When Sr<sub>5</sub>GeP<sub>2</sub> in #82 (non-spin-polarized) is calculated with r2SCAN, the D<sub>calc</sub> is 3.53 g cm⁻³, the cohesive energy E<sub>c</sub> is 3.41 eV per atom and the D(E<sub>F</sub>) is 0.078 per eV per atom.